[PET-OMAD-S (machine-learned potential)] KLiS [F-43m, no. 216] (remark: doubtful: the cell and its end members may not have kept one structure): Li2S–K2S mixing energy (Fm-3m endmembers as reference) = 239.8 meV per atom